Ba2Mg16Ag (space group R3m) by DFT-r2SCAN => Drude plasma frequency 3.33 eV, root-mean-square Fermi velocity 4.69 ×10⁵ m/s, electrical resistivity times electron MFP 22.5 ×10⁻¹⁶ Ω m², minimum plasma frequency 2.93 eV, largest principal plasma frequency 4.02 eV, ρλ product along the best axis 16.3 ×10⁻¹⁶ Ω m²